Computed values

With HSE06 hybrid DFT, we obtain for KSb$_4$F$_{13}$ (I$\bar{4}$) a theoretical energy gap of 6.1 eV.